At the r²SCAN level, FeLi5N3 (Cc, No. 9) shows a magnetic moment of 0.00 μB per formula unit.

According to SCAN, Ru15Sr8Sb16 (P-4m2, No. 115) has a magnetic moment of 0.00 μB per formula unit.

At the r²SCAN level, RuMn4W (F-43m, No. 216) shows a magnetic moment of 0.00 μB per formula unit.

At the r²SCAN level, NaLuW2O8 (C2/c) shows a magnetic moment of 0.00 μB per formula unit.

At the r²SCAN level, In2KP2 (P2/m, No. 10) shows a magnetic moment of 0.00 μB per formula unit.

At the GGA-PBEsol level, IrRh2 (P63/mmc, No. 194) shows a magnetic moment of 0.00 μB per formula unit.

At the GGA-PBEsol level, IrCoF6 (P-3, No. 147) (remark: another spin order may be lower) shows a magnetic moment of 2.66 μB per formula unit.

According to r²SCAN, CaYAlO4 (I4mm) has a magnetic moment of 0.00 μB per formula unit.

According to r2SCAN+rVV10, V2MnS4 (C2/m, No. 12) has a magnetic moment of 1.00 μB per formula unit.

At the PBE+U level, MnGdGe2 (Immm, No. 71) (remark: another spin order may be lower) shows a magnetic moment of 4.62 μB per formula unit.

According to r2SCAN+rVV10, Zn3SeO4F4 (P2/m, No. 10) has a magnetic moment of 0.00 μB per formula unit.

At the r2SCAN+rVV10 level, AlInSb2 (I-42d, No. 122) shows a magnetic moment of 0.00 μB per formula unit.

At the GGA-PBE level, Ti3V2Si3 (P63/mcm) shows a magnetic moment of 0.00 μB per formula unit.

At the r²SCAN level, GaFe9 (P4/m, No. 83) shows a magnetic moment of 23.19 μB per formula unit.

At the AM05 level, Al3Mn4Ge (P4/mmm, No. 123) (remark: another spin order may be lower) shows a magnetic moment of 6.22 μB per formula unit.

At the r²SCAN level, MoLiO2 (C2/m, No. 12) shows a magnetic moment of 0.00 μB per formula unit.